- Ba3Au2Al9 [Immm]: DFT-r2SCAN volume 24.3 Å³/atom